* CrIr3 (Pm-3m): WC magnetic moment 0.28 Bohr magnetons per atom
* rhombohedral HfCo12B6 (R-3m, no. 166): r²SCAN maximum ρλ over the transport axes 16.2 ×10⁻¹⁶ Ω m², degree of spin polarization of the current 45 %
* monoclinic Ti6In2O (C2/m, no. 12): r2SCAN+DMFT at 600 K with a fixed double counting relative DMFT spectral weight of the magnetic ions at the poorer gap edge (taken as 0 for no gap or a gap set by a wide band) 0.00 %
* Pd5ZnSe (P4/mmm): r²SCAN mean density of states in a window of roughly ±0.4 eV centred on EF 0.336 states/eV per atom
* α-quartz silicon dioxide (P3221, no. 154), oxygen-arsenic pair (O_i–As_Si): HSE06 net magnetic moment of the defect with charge +1 0 μ_B, net magnetic moment of the defect with charge 0 1 μ_B, net magnetic moment of the defect with charge -1 0 μ_B
* rhombohedral Co2In3MnS8 (R-3m, no. 166): HSE06 largest atomic spin magnetic moment 4.232 μ_B
* monoclinic Pd2InF8 (C2/m, no. 12): GGA-PBEsol lowest zone-center optical phonon frequency (negative if imaginary) 55.73 cm-1
* tetragonal InGa2AlSb4 (I-4, no. 82): GGA-PBEsol (remark: without LO-TO splitting) top zone-centre optical mode 298 cm-1
* monoclinic K3GaO3 (C2/m, no. 12), temp. 300 K: r²SCAN a-axis lattice thermal conductivity 1.8 W/m-K, κph ∥ b 1.1 W/m-K, κph ∥ c 1.3 W/m-K
* monoclinic Ca3Ga2N4 (C2/c, no. 15), calcium-on-gallium antisite defect: HSE06 (remark: further charges may be stable) (0/-) CTL above the VBM 0.50 eV, (0/-) CTL below the CBM 2.68 eV
* orthorhombic La7Co2Ag2 (Imm2, no. 44): r²SCAN Bader partial charge averaged over La sites 0.83 e, Bader partial charge averaged over Co sites -1.65 e, Bader partial charge averaged over Ag sites -1.25 e
* tetragonal YCu4In8 (I4/mmm, no. 139): r²SCAN absorptive part of the interband relative permittivity at 3 eV 11, absorptive part of the interband relative permittivity at 5 eV 4.8